Simulation summary

r2SCAN with HSE06 band edges run on Au₂Ga/germanium(110) Schottky junction (remark: this method failed its lab check) finished: electron barrier height = 0.74 eV, hole barrier height = -0.09 eV
r2SCAN+rVV10 with HSE06 band edges run on Pm-3m NdZn(110) on R-3m BaSiF6(11-20) (remark: this method failed a lab check: a barrier's change between two metals on one substrate; 4f levels left out) finished: electron barrier height = 2.50 eV, hole barrier height = 7.82 eV
r2SCAN+rVV10 with HSE06 band edges run on P6₃/mmc manganese arsenide (101̄0) contact to P2₁/c strontium metaniobate (010) (remark: this method failed a lab check: a barrier's change between two metals on one substrate) finished: electron barrier height = 0.85 eV, hole barrier height = 3.66 eV
r2SCAN with hybrid band edges run on a-SnTiO₄ on top of gallium nitride (remark: a learned potential made the glass; this method failed a lab check: barrier for electrons) finished: conduction band offset (CBO, barrier for electrons) = 0.172 eV
r2SCAN with HSE06 band edges run on tantalum trialuminide/SiGe(001) Schottky junction (remark: this method failed its lab check) finished: electron barrier height = 0.47 eV, hole barrier height = 0.56 eV
r2SCAN+rVV10 with HSE06 band edges run on niobium(110)/YLF(101) interface finished: electron barrier height = 3.19 eV
r2SCAN with HSE06 band edges run on Y₅Sn₃/indium phosphide (001) Schottky junction (remark: this method failed its lab check) finished: electron barrier height = 0.17 eV, hole barrier height = 1.17 eV
r2SCAN+rVV10 with HSE06 band edges run on R3̄m bismuth(011̄2) contact to P2₁3 ruthenium monosilicide (100) (remark: this method failed a lab check: a barrier's change between two metals on one substrate) finished: electron barrier height = 0.416 eV, hole barrier height = 0.280 eV
r2SCAN+rVV10 with HSE06 band edges run on monolayer WSi₂N₄/titanium ditelluride (remark: this method failed a lab check: a barrier's change between two contacts, against spectra) finished: electron barrier height = 1.996 eV, hole barrier height = 0.698 eV
r2SCAN+rVV10 with HSE06 band edges run on Fm-3m Ag(111) on C2/m Ca3V2O8(11-2) (remark: this method failed a lab check: a barrier's change between two metals on one substrate) finished: electron barrier height = 1.04 eV, hole barrier height = 3.96 eV
r2SCAN with HSE06 band edges run on PdCu/InGaP₂(110) Schottky junction (remark: this method failed its lab check) finished: electron barrier height = 0.80 eV, hole barrier height = 0.93 eV
r2SCAN+rVV10 with HSE06 band edges run on Pm3̄m BaMoO₃(110) contact to C2/m gallium oxide (100) (remark: this method failed a lab check: a barrier's change between two metals on one substrate) finished: electron barrier height = 0.49 eV, hole barrier height = 3.67 eV
r2SCAN+rVV10 with HSE06 band edges run on P6₃/mmc niobium gallium carbide (101̄0) contact to F4̄3m ScPdSb(110) (remark: this method failed a lab check: a barrier's change between two metals on one substrate) finished: electron barrier height = 0.54 eV, hole barrier height = -0.14 eV
r2SCAN with HSE06 band edges run on NiGa on BAs(110) (remark: this method failed a lab check: a barrier's change between two contacts on one III–V crystal; this method failed a lab check: a barrier's change between two nitrides or other such compounds on Si or Ge) finished: electron barrier height = 1.55 eV, hole barrier height = 0.22 eV
r2SCAN+rVV10 with HSE06 band edges run on monolayer ZrS2 on Mg(10-10) (remark: this method failed a lab check: a barrier's change between two contacts, against spectra) finished: electron barrier height = 0.337 eV, hole barrier height = 1.649 eV
r2SCAN+rVV10 with HSE06 band edges run on P4/nmm zirconium silicon sulfide (001) contact to I4mm BST50(110) [perovskite (100)] (remark: this method failed a lab check: a barrier's change between two metals on one substrate) finished: electron barrier height = 1.01 eV, hole barrier height = 2.29 eV
r2SCAN+rVV10 with HSE06 band edges run on I4/mmm NbGa₃(112) contact to P2₁/c strontium pyroborate (001) (remark: this method failed a lab check: a barrier's change between two metals on one substrate) finished: electron barrier height = 2.39 eV, hole barrier height = 3.78 eV
r2SCAN with HSE06 band edges run on yttrium monosilicide/beryllium telluride (110) Schottky junction (remark: this method failed a lab check: a barrier's change between two contacts on one III–V crystal; this method failed a lab check: a barrier's change between two nitrides or other such compounds on Si or Ge) finished: electron barrier height = 1.25 eV, hole barrier height = 1.16 eV
r²SCAN run on B in place of Si at the interface of CoSi2(110) on Si(110), 1.59×10¹⁴ per cm² (remark: another sort of site lies lower; the Fermi level reaches a band edge; an idealized interface; this method failed its lab check) finished: electron Schottky barrier height = 0.75 eV, p-type SBH = 0.03 eV
r2SCAN+rVV10 with HSE06 band edges run on P6₃/mmc tantalum disulfide (0001) contact to I4/mmm Ba₃In₂O₆(001) (remark: this method failed a lab check: a barrier's change between two metals on one substrate) finished: electron barrier height = 1.59 eV, hole barrier height = 0.524 eV
HSE run on substitutional S on the Ge/Si site at the NiSi₀.₅Ge₀.₅(010)/Si₀.₅Ge₀.₅(001) interface, 1.62 × 10¹⁴ atoms per square centimeter (remark: a lone dopant may differ; an idealized interface; the same calculation in r2SCAN failed its lab check) finished: electron Schottky barrier height = 0.72 eV, p-type SBH = 0.20 eV
r2SCAN+rVV10 with HSE06 band edges run on Ru(0001) on CaTiO3(001) (orthorhombic perovskite structure) finished: electron barrier height = 0.311 eV
r2SCAN+rVV10 with HSE06 band edges run on P6/mmm LaZn₅(112̄1) contact to P6₃/mmc BaAgSb(101̄0) (remark: this method failed a lab check: a barrier's change between two metals on one substrate) finished: electron barrier height = 0.659 eV, hole barrier height = -0.304 eV
r2SCAN with hybrid band edges run on amorphous Nb0.8Ti0.2O1.46N0.63 on 4H-SiC (remark: a learned potential made the glass; this method failed a lab check: barrier for electrons) finished: conduction band offset (CBO, barrier for electrons) = -0.852 eV
r2SCAN+rVV10 with HSE06 band edges run on monolayer WSi2N4 on MoSi2(110) (remark: this method failed a lab check: a barrier's change between two contacts, against spectra) finished: electron barrier height = 0.813 eV, hole barrier height = 1.882 eV
r2SCAN with HSE06 band edges run on MgIn/AlGaN₂(0001̄) Schottky junction (remark: this method failed its lab check) finished: electron barrier height = 1.42 eV, hole barrier height = 2.76 eV
r2SCAN+rVV10 with HSE06 band edges run on P4/mmm titanium aluminide (110) contact to Pnma calcium zirconate (010) (remark: this method failed a lab check: a barrier's change between two metals on one substrate) finished: electron barrier height = 1.40 eV, hole barrier height = 4.23 eV
r2SCAN+rVV10 with HSE06 band edges run on Fm3̄m silver(100) contact to Pm3̄m strontium zirconate (100) (remark: this method failed a lab check: a barrier's change between two metals on one substrate) finished: electron barrier height = 2.04 eV, hole barrier height = 2.81 eV
r2SCAN with HSE06 band edges run on niobium monoxide/In₂AsP(001) Schottky junction (remark: this method failed its lab check) finished: electron barrier height = -0.17 eV, hole barrier height = 0.92 eV
r2SCAN+rVV10 with HSE06 band edges run on P3̄m1 Co₂AlSi₂(011̄1) contact to Ima2 barium indate (100) (remark: this method failed a lab check: a barrier's change between two metals on one substrate) finished: electron barrier height = 0.29 eV, hole barrier height = 1.89 eV
r2SCAN with hybrid band edges run on amorphous Dy0.6Si0.4O1.24N0.31 on GaN (remark: a learned potential made the glass; this method failed a lab check: barrier for electrons; 4f levels left out) finished: conduction band offset (CBO, barrier for electrons) = 1.945 eV
r2SCAN+rVV10 with HSE06 band edges run on Fm3̄m silver(110) contact to P3̄m1 BaMg₂P₂(101̄1), fit 3 (remark: this method failed a lab check: a barrier's change between two metals on one substrate) finished: electron barrier height = 0.426 eV, hole barrier height = 1.33 eV